NbMo3S6Se2 (#6), Sb_Se center (next to 1 Mo and 2 Nb), 1-in-4 replacement / HSEsol / average DOS within approximately ±0.4 eV of the Fermi level: 0.155 states/eV per atom
HfPd4Te5Se5 (#156), neutral V_Se center (site 1 of 5), 45-atom host supercell / rev-vdW-DF2 / average DOS within approximately ±0.4 eV of the Fermi level: 0.465 states/eV per atom
L12 TaCo3 (Pm-3m), Sb substituting for Ta, 1 in 8 / r²SCAN / average DOS within approximately ±0.4 eV of the Fermi level: 0.843 states/eV per atom
Zr4CuAs (#124) / DFT-LDA / average DOS within approximately ±0.4 eV of the Fermi level: 0.941 states/eV per atom
TiNiAl4 (#24) / HSE12 / average DOS within approximately ±0.4 eV of the Fermi level: 0.324 states/eV per atom
Ga2Al3O8 (#12) / HSE / average DOS within approximately ±0.4 eV of the Fermi level: 0.285 states/eV per atom / G_H: 85.23 GPa / Young's modulus (Voigt–Reuss–Hill average): 222.8 GPa / polycrystalline Poisson's ratio ν (Hill average): 0.307 / longitudinal acoustic velocity (polycrystalline average): 8.172 km/s / transverse sound velocity v_t of the polycrystalline aggregate: 4.314 km/s
AlB2-type NbB2 (P6/mmm), Br substituting for B, 12.5% Br / r²SCAN / average DOS within approximately ±0.4 eV of the Fermi level: 0.388 states/eV per atom
FrRbO4 (#12), Cl_O center (site 1 of 2), 1-in-16 replacement / r²SCAN / average DOS within approximately ±0.4 eV of the Fermi level: 1.314 states/eV per atom
NaLiCuF6 (#163) / N12 / average DOS within approximately ±0.4 eV of the Fermi level: 0.347 states/eV per atom / spin polarization near the Fermi level: 80.37 % / maximum atom-resolved spin moment: 0.437 Bohr magnetons
NbMo2SiC4 (#156), P3m1 ordering, 10% unlike pairs / r²SCAN / average DOS within approximately ±0.4 eV of the Fermi level: 0.499 states/eV per atom / relative energy vs. the P3m1 ordering with 20% heteroatomic pairs: 10.79 meV atom⁻¹
AgAl (#11), neutral O_i center, 32-atom host supercell / SCAN+rVV10 / average DOS within approximately ±0.4 eV of the Fermi level: 0.222 states/eV per atom
Mn2Fe3Ni3 (#99), neutral V_Ni center (next to 4 Fe, 4 Mn and 4 Ni), 32-atom host supercell / r²SCAN+rVV10 / average DOS within approximately ±0.4 eV of the Fermi level: 0.665 states/eV per atom / spin polarization near the Fermi level: -52.75 % / total spin magnetic moment of the cell: 71.23 Bohr magnetons / maximum atom-resolved spin moment: 3.725 Bohr magnetons
AgPt3Cu2Al2 (#69) / GGA-PBEsol / average DOS within approximately ±0.4 eV of the Fermi level: 0.269 states/eV per atom / G_H: 77.40 GPa / Young's modulus (Voigt–Reuss–Hill average): 205.4 GPa / maximum phonon frequency at Γ (simulation cell): 291.0 cm⁻¹ / polycrystalline Poisson's ratio ν (Hill average): 0.327 / longitudinal acoustic velocity (polycrystalline average): 4.795 km/s
RhSn2 (Cmce) / DFT-LDA / average DOS within approximately ±0.4 eV of the Fermi level: 0.377 states/eV per atom
Cd3HgSb4As4 (#160) / r²SCAN / average DOS within approximately ±0.4 eV of the Fermi level: 0.371 states/eV per atom / maximum phonon frequency at Γ (simulation cell): 173.9 cm⁻¹
Fe3Pt2Ni5 (#123) / OFR2 / average DOS within approximately ±0.4 eV of the Fermi level: 1.042 states/eV per atom / spin polarization near the Fermi level: -45.22 % / maximum atom-resolved spin moment: 2.813 Bohr magnetons
SrPt2ZnIn (#119), neutral In_Sr center, 25-atom host supercell / r²SCAN / average DOS within approximately ±0.4 eV of the Fermi level: 0.400 states/eV per atom
CmPd3 (Pm-3m) / rVV10 / average DOS within approximately ±0.4 eV of the Fermi level: 0.541 states/eV per atom / maximum atom-resolved spin moment: 6.629 Bohr magnetons
Hf6Co4Cu5Au (#38), uniaxially strained by -0.8% along [001] / HSE / average DOS within approximately ±0.4 eV of the Fermi level: 0.407 states/eV per atom / total energy per atom referenced to zero strain: 0.586 meV atom⁻¹ / axial stress under uniaxial loading (tensile positive): -1.298 GPa
Zr3TiMoC5 (#8), neutral Mo_Zr center (site 1 of 3), 30-atom host supercell / GGA-PBEsol / average DOS within approximately ±0.4 eV of the Fermi level: 0.297 states/eV per atom
Ta4Nb4CN3 (#156), neutral N_i center, 48-atom host supercell / WC / average DOS within approximately ±0.4 eV of the Fermi level: 0.428 states/eV per atom
InSb-IV (Cmcm), Si substituting for In (site 1 of 2), 1 in 12 / OFR2 / average DOS within approximately ±0.4 eV of the Fermi level: 0.419 states/eV per atom
InSbTe4 (#2) / PBEsol+D3(BJ) / average DOS within approximately ±0.4 eV of the Fermi level: 0.573 states/eV per atom
Ni2SnSb (Pbcm) / DFT-LDA / average DOS within approximately ±0.4 eV of the Fermi level: 0.501 states/eV per atom
La8P3NS3 (R-3m), Se substituting for P, 1 in 6 / GGA-PBEsol / average DOS within approximately ±0.4 eV of the Fermi level: 0.611 states/eV per atom
CaRhZn (#12), neutral Rh_Zn center, 36-atom host supercell / N12 / average DOS within approximately ±0.4 eV of the Fermi level: 0.601 states/eV per atom
Sn2Ge3 (Cm), As substituting for Sn (site 1 of 4), 1 in 12 / r²SCAN / average DOS within approximately ±0.4 eV of the Fermi level: 0.152 states/eV per atom
phi-AgIn2 (I4/mcm), Pd substituting for In, 1 in 16 / GGA-PBEsol / average DOS within approximately ±0.4 eV of the Fermi level: 0.381 states/eV per atom
ZrPt6Sn (#123), Si_Sn center, 1-in-4 replacement / r²SCAN / average DOS within approximately ±0.4 eV of the Fermi level: 0.300 states/eV per atom
Mg2Sc2Pd (I4/mmm), neutral Mg-on-Pd antisite, 25-atom cell / GGA-PBEsol (remark: doubtful: the average over energy may be far from the value at the Fermi level itself, and can even change the other way) / average DOS within approximately ±0.4 eV of the Fermi level: 0.851 states/eV per atom
TaTiVWS8 (#10) / r²SCAN+D3(BJ) / average DOS within approximately ±0.4 eV of the Fermi level: 0.450 states/eV per atom / spin polarization near the Fermi level: 26.45 % / maximum atom-resolved spin moment: 1.565 Bohr magnetons
L12 Fe3Ga, Mg_Fe center, 1-in-24 replacement / GGA-PBEsol / average DOS within approximately ±0.4 eV of the Fermi level: 0.665 states/eV per atom / spin polarization near the Fermi level: -27.79 % / total spin magnetic moment of the cell: 51.56 Bohr magnetons / maximum atom-resolved spin moment: 2.368 Bohr magnetons